DFT results

At the r2SCAN+rVV10 level, C18H19NO2 (space group P-1) shows a mean atoms-in-molecules (AIM) basin volume for C of 10.0 Å³, a mean atoms-in-molecules (AIM) basin volume for H of 6.7 Å³, a mean atoms-in-molecules (AIM) basin volume for O of 18.8 Å³ and a mean atoms-in-molecules (AIM) basin volume for N of 10.9 Å³.

According to r2SCAN, rhombohedral PdTi4S8 (space group R-3m, No. 166) has a mean atoms-in-molecules (AIM) basin volume for Pd of 16.9 Å³, a mean atoms-in-molecules (AIM) basin volume for Ti of 8.8 Å³ and a mean atoms-in-molecules (AIM) basin volume for S of 24.9 Å³.